Q: What does r2SCAN give for LiGaO2 (I41/amd)?
A: The E_ST(h⁺) is 0.50 eV and the depth of the in-gap state of the self-trapped hole is 1.63 eV.